| Crystal | Space group | Theory | Remark | Result |
|---|---|---|---|---|
| O8 Sn1 Sr4 Ti1 | C2/m | DFT (PBEsol) | doubtful | mean electron mass 2.20 electron masses |
| Ge1 O1 Se1 | Cc | r2SCAN meta-GGA | - | electrons per atom (filled shells, Ge 4s) 0.9; band centre from the valence band top (filled shells, Ge 4s) -8.82 eV; electrons per atom (filled shells, Ge 4p) 1.3; band centre from the valence band top (filled shells, Ge 4p) -4.42 eV; electrons per atom (filled shells, O 2p) 5.0; band centre from the valence band top (filled shells, O 2p) -3.93 eV |
| La3Mg3Al8 | Immm | r2SCAN meta-GGA | - | interband ε2 (0.5 eV) 65; interband ε2 (0.75 eV) 47; interband ε2 (1 eV) 41; interband ε2 (1.25 eV) 37; interband ε2 (1.5 eV) 32; interband ε2 (2 eV) 28 |
| RbLi2CeBr6 | R-3 | r2SCAN+U | - | mean Bader basin volume (Rb) 29.2 Å³; mean Bader basin volume (Li) 4.1 Å³; mean Bader basin volume (Ce) 20.9 Å³; mean Bader basin volume (Br) 41.4 Å³ |